Simulation summary

compound & space group & theory & result \\
\hline
Sr(BF4)Br & Pmn21 & r2SCAN meta-GGA & m*h,a 0.69 mₑ; m*h,∥c 1.2 mₑ \\
Cs4Cd3F10 & I4/mmm & r2SCAN meta-GGA & hole eff. mass (ab plane) 1.4 mₑ \\
Ruddlesden–Popper NaLaTiO4 & - & r2SCAN meta-GGA & hole eff. mass (ab plane) 4.6 mₑ \\
double perovskite Sr2MgWO6 & I4/m & r2SCAN meta-GGA & hole eff. mass (ab plane) 3.2 mₑ; m*h,∥c 1.4 mₑ \\
C6H6NBr & P21/m & r2SCAN+rVV10 & effective mass of holes in the b direction 3.4 mₑ; effective hole mass along a direction tilted 14° from the normal to the a–b plane 5.1 mₑ \\
Cs2VI5 & Fmm2 & r2SCAN+U+rVV10 & effective mass of holes in the b direction 0.73 mₑ; m*h,∥c 1.9 mₑ \\
K2CdZr(C2O4)4·8H2O & I-4 & r2SCAN+rVV10 & hole eff. mass (ab plane) 3.6 mₑ; m*h,∥c 13 mₑ \\
CrP4O12 & P21 & r2SCAN+U & effective mass of holes in the b direction 8.9 mₑ; effective hole mass along a direction tilted 17° from the normal to the a–b plane 12 mₑ; hole effective mass at 17° from the a axis 49 mₑ \\
Ba3Ga4O9 & P-1 & r2SCAN meta-GGA & mh at 30° to the (100) plane normal 6.9 mₑ; effective hole mass 18° away from the [1−11] direction 13 mₑ; effective mass of holes at 19° to the ac-plane normal 18 mₑ \\
ordered NaBr0.2Cl0.8 & R-3m & r2SCAN meta-GGA & hole eff. mass (ab plane) 1.6 mₑ \\
Pr4O4Se3 & Amm2 & r2SCAN meta-GGA & m*h,a 0.37 mₑ; effective mass of holes in the b direction 0.63 mₑ; m*h,∥c 3.9 mₑ \\
6R-PbI2 & - & r2SCAN+rVV10 & hole eff. mass (ab plane) 1.3 mₑ; m*h,∥c 0.75 mₑ \\
Y2Co(SO4)2(TeO3)2 & P-1 & r2SCAN+U & hole effective mass at 5° from the a axis 6.5 mₑ; effective mass of holes at 28° to the ac-plane normal 15 mₑ \\
C12H14N2O3 & P-1 & r2SCAN+rVV10 & m* of holes at 17° from the c-axis 6.7 mₑ; mh at 29° to the (100) plane normal 14 mₑ; effective hole mass 17° away from the [1−10] direction 26 mₑ \\
LiFeF5 & C2/c & r2SCAN+U & m*h,∥c 1.7 mₑ; effective mass of holes in the b direction 12 mₑ \\
KAgLa2Br8 & P2/m & r2SCAN+rVV10 & effective hole mass 2° away from the [101] direction 0.80 mₑ; effective mass of holes in the b direction 33 mₑ; effective hole mass mh parallel to [10−1] 36 mₑ \\
C5H12MnN2O9 & P-1 & r2SCAN+U+rVV10 & m*h,a 8.9 mₑ \\
Sr2(CN2)Cl2 & C2/m & r2SCAN meta-GGA & m*h,a 1.5 mₑ; effective mass of holes in the b direction 8.3 mₑ; out-of-plane hole effective mass (⊥ ab) 43 mₑ \\
C8H14Cl2Cu2N4S2 & P21/c & r2SCAN+rVV10 & effective hole mass along a direction tilted 4° from the normal to the a–b plane 5.8 mₑ \\
ordered Mg0.25Hg0.75Cl2 & R-3m & r2SCAN+rVV10 & hole eff. mass (ab plane) 2.3 mₑ; m*h,∥c 2.3 mₑ \\
Mo3Se4S2 & P3m1 & r2SCAN+rVV10 & hole eff. mass (ab plane) 0.98 mₑ; m*h,∥c 2.2 mₑ \\
GaSiSe3 & P-31m & r2SCAN+rVV10 & hole eff. mass (ab plane) 1.8 mₑ; m*h,∥c 0.55 mₑ \\
Ac2O2(CO3) & Cmcm & r2SCAN meta-GGA & effective mass of holes in the b direction 1.3 mₑ; m*h,a 1.5 mₑ; m*h,∥c 5.5 mₑ \\
CsMo4O4(P3O10)(P2O7)2 & P-1 & r2SCAN+U & m* of holes at 10° from the c-axis 13 mₑ; effective mass of holes at 14° to the b-axis 28 mₑ \\
RbPbGaF6 & P312 & r2SCAN meta-GGA & hole eff. mass (ab plane) 4.9 mₑ \\
Ba2SeS & I41/amd & r2SCAN+rVV10 & hole eff. mass (ab plane) 0.71 mₑ; m*h,∥c 1.3 mₑ \\
CsPrSiTe4 & P21/m & r2SCAN+rVV10 & effective mass of holes in the b direction 0.26 mₑ; hole effective mass at 5° from the a axis 3.0 mₑ; effective hole mass along a direction tilted 5° from the normal to the a–b plane 3.9 mₑ \\
ScOF & Fddd & r2SCAN meta-GGA & m*h,a 1.4 mₑ; m*h,∥c 2.9 mₑ; effective mass of holes in the b direction 3.2 mₑ \\
Cs5AuPoO2 & P4/mmm & r2SCAN+rVV10 & hole eff. mass (ab plane) 1.6 mₑ; m*h,∥c 10 mₑ \\
Ba2Cu3O4F2 & I4/mmm & r2SCAN meta-GGA & hole eff. mass (ab plane) 0.96 mₑ \\
Li7FeO5F & P1 & r2SCAN+U & mh at 3° to the (100) plane normal 4.4 mₑ; effective mass of holes at 4° to the b-axis 6.4 mₑ; effective hole mass along a direction tilted 3° from the normal to the a–b plane 40 mₑ \\
Ti(HPO3)2 & P-3 & r2SCAN+U+rVV10 & hole eff. mass (ab plane) 5.8 mₑ; m*h,∥c 4.0 mₑ \\